DFT results

compound & space group & system & functional & result \\
\hline
Nb$_{3}$Ti$_{3}$SbTe$_{13}$ & R3m, No. 160 & temperature: 600, bands: hse06, doping: 21 & Boltzmann transport with scattering in proportion to the density of states (r²SCAN's bands fitted to HSE06's, with spin-orbit coupling) & Seebeck coefficient with 10²¹ electrons per cm³ at 600 K, with scattering in proportion to the density of states -43 μV/K; Seebeck coefficient with 10²¹ holes per cm³ at 600 K, with scattering in proportion to the density of states 120 μV/K \\
BiAu$_{2}$Mg & P4/mmm, No. 123 & (110) surface plane, d$_{slab}$ = 9.7 Å & PBEsol+D3 & work function 4.22 eV \\
GaMgLa$_{2}$ & Cmcm, No. 63 & - & r²SCAN & nearest neighbours (Mg–Ga) 2.87 Å; nearest neighbours (La–La) 3.17 Å \\
MgCuSbSe$_{3}$ & P2$_{1}$/m, No. 11 & - & r²SCAN & interband ε2 (3 eV) 18; interband ε2 (5 eV) 5.9 \\